Computed values

BEEF-vdW gives Al$_2$Fe$_3$Si (No. 123) (remark: doubtful: it relaxed to a cell whose proportions differ from the given one's by over 8%) a unit cell volume of 68.21 Å³ and a number of atoms in the cell of 6.
r2SCAN+rVV10 predicts that Rh$_2$Mg (No. 194) has a unit cell volume (Z = 4) of 186.7 Å³ and a volume per atom of 15.56 Å³.
DFT (PBEsol) predicts that SnAl$_2$GaRhSc$_3$Ge (No. 46) has a unit cell volume (36 atoms) of 646.3 Å³.
r2SCAN meta-GGA gives Bi$_4$SO$_3$Te$_2$ (No. 21) a unit cell volume (20 atoms) of 444.4 Å³.